DFT results

With r2SCAN+rVV10, we obtain for I-42d CuInSe2(110) on P-4m2 AlInAs2(100) [zincblende (110)] an interface separation work (W_sep) of 1.44 J m⁻², a distance between the closest film and substrate atoms of 2.36 angstrom and an interfacial dipole step Δ_dip of -0.03 eV. With r2SCAN+rVV10, we obtain for a film of monoclinic TaAs2(10-1) on cubic TaN(100), fit 2 an interface separation energy of 1.56 J m⁻², a shortest nearest-neighbor distance across the interface of 2.55 angstrom and a contact potential difference V_CPD of 1.82 eV.